{"compound": "BaSb2O4", "space_group": "#11", "method": "r²SCAN", "conventional cell volume [Å³]": 298.9, "number of formula units Z": 2}
{"compound": "ZrTaCoSi2", "space_group": "#119", "method": "GGA-PBEsol", "conventional cell volume [Å³]": 155.3, "number of atoms in the cell": 10}
{"compound": "RbScO2", "space_group": "#194", "method": "r²SCAN", "conventional cell volume (8 atoms) [Å³]": 117.8, "volume per atom [Å³]": 14.73}
{"compound": "In2Ga2TeSe3", "space_group": "#156", "method": "PBE+D3(BJ)", "conventional cell volume [Å³]": 227.3, "number of formula units Z": 1}
{"compound": "SrCoZnP", "space_group": "#129", "method": "r²SCAN", "conventional cell volume [Å³]": 160.0, "number of formula units Z": 2, "volume per atom [Å³]": 20.00}
{"compound": "C49 ZrSi2", "method": "r²SCAN", "conventional cell volume [Å³]": 201.1, "number of atoms in the cell": 12, "volume per atom [Å³]": 16.76}
{"compound": "CeGeO4", "space_group": "#141", "method": "r²SCAN", "conventional cell volume (Z = 4) [Å³]": 325.9}
{"compound": "Ba4Fe4O11", "space_group": "#38", "method": "r²SCAN", "conventional cell volume (Z = 2) [Å³]": 546.4}
{"compound": "Sr2BiS4", "space_group": "Pbam", "method": "r2SCAN+rVV10", "conventional cell volume (Z = 2) [Å³]": 368.2}
{"compound": "SnSi3", "space_group": "#160", "method": "GGA-PBE", "conventional cell volume (hexagonal axes) [Å³]": 289.8, "number of formula units Z": 3, "volume per atom [Å³]": 24.15}
{"compound": "Co3IrAl4", "space_group": "#47", "method": "HSE", "conventional cell volume (Z = 1) [Å³]": 94.03}
{"compound": "TaNbPd12Zn2", "space_group": "#139", "method": "GGA-PBEsol", "conventional cell volume [Å³]": 467.2, "number of formula units Z": 2, "volume per atom [Å³]": 14.60}